Calculated properties

We ran r2SCAN on Nb₅Ga₄ [P6₃/mcm, no. 193] and found that its mean phonon frequency (Nb) is 176 cm-1 and its mean phonon frequency (Ga) is 189 cm-1.

We ran r2SCAN on SrZr₃Sb₄ [Fmmm, no. 69] and found that its formation energy is -0.84 eV/atom.

When Y₂FeSi₂ [C2/m, no. 12] is calculated with r2SCAN, the formation energy is -0.70 eV/atom.

We ran r2SCAN on BaIn2Sn3 [C2/m] and found that its volume is 30.4 Å³/atom.

We ran vdW-DF2 on Zr4IrPtNi2Ge8 [Cm] (remark: doubtful: it includes the strain energy of another functional's geometry) and found that its energy of mixing from Zr2PtNiGe4 and Zr2IrNiGe4 in the Pm structure is -1.698 meV/atom.

When Ba and Hf on each other's sites in BaHfS3 [Pnma] (charge: 0) is calculated with r2SCAN, the energy to exchange two nearby atoms is 4.14 eV.

We ran r2SCAN on La₃O₄Te [P4/mmm, no. 123] and found that its net magnetic moment is 0.00 μB/atom.

We ran r2SCAN on ordered Ga₀.₅Al₀.₅F₃ [R-3, no. 148] and found that its computed band gap is 7.41 eV.

When BaTb₂PdO₅ [P4/mbm, no. 127] (at 600 K) is calculated with r2SCAN, the frequency below which heat is carried in 100 nm grains (50%) is 78 cm-1 and the frequency below which heat is carried in 100 nm grains (90%) is 388 cm-1.

When AgGa3As2Se2 [P-4m2] is calculated with PBEsol, the formation energy is -0.34 eV/atom.

We ran r2SCAN+U on AgCoAsO₄ [I-4, no. 82] and found that its mean Bader charge (Ag) is 0.69 e, its mean Bader charge (Co) is 1.42 e, its mean Bader charge (As) is 2.80 e and its mean Bader charge (O) is -1.23 e.

When a lutetium vacancy defect in zircon-type lutetium vanadate [I4₁/amd, no. 141] (in the growth that favours it most) is calculated with r2SCAN with HSE06 band edges (remark: further charges may be stable), the formation energy with Fermi level at valence band top (charge -3) is 11.67 eV.